First-principles data

With r²SCAN, we obtain for Sc4Se3S2 [C2/m] a volume of the conventional unit cell of 387.4 Å³ and a number of atoms in the cell of 18.

Calculations on ZrFeRhTl [F-43m] with SCAN yield a volume of the conventional unit cell (Z = 4) of 259.9 Å³ and a volume per atom of 16.24 Å³.

With MS-PBEl, we obtain for PtAg3 [Pm-3m] a unit cell volume (4 atoms) of 65.64 Å³.

Calculations on W2B [I4/m] with r²SCAN yield a unit-cell volume of 147.2 Å³, a number of formula units Z of 4 and a volume per atom of 12.27 Å³.